Computed values

MgZrBi (space group P4/nmm) | DFT (r2SCAN) | bulk resistivity times mean free path along the axis where the product is largest 576 ×10⁻¹⁶ Ω m²
Pt4Cu7Au (space group P-3m1) | DFT (r2SCAN) | bulk resistivity times mean free path along the axis where the product is largest 20.4 ×10⁻¹⁶ Ω m²
Mn₃AsN (space group I4/mcm) | DFT (r2SCAN) | bulk resistivity times mean free path along the axis where the product is largest 107 ×10⁻¹⁶ Ω m²
NiAuF (space group Pmn2₁) | DFT (r2SCAN) | bulk resistivity times mean free path along the axis where the product is largest 257 ×10⁻¹⁶ Ω m²
Mo₆Fe₃NiN₂ (space group P2₁) | DFT (r2SCAN) | bulk resistivity times mean free path along the axis where the product is largest 41.7 ×10⁻¹⁶ Ω m² | current spin polarization 25 %
ZnIn₆Ga (space group Amm2) | DFT (r2SCAN) | bulk resistivity times mean free path along the axis where the product is largest 8.67 ×10⁻¹⁶ Ω m²
Ba₃PdIn₃Sn₂ (space group P6̄2m) | DFT (r2SCAN) | bulk resistivity times mean free path along the axis where the product is largest 36.9 ×10⁻¹⁶ Ω m²
Sc₁₀RuAl₃ (space group P6₃/mmc) | DFT (r2SCAN) | bulk resistivity times mean free path along the axis where the product is largest 40.8 ×10⁻¹⁶ Ω m²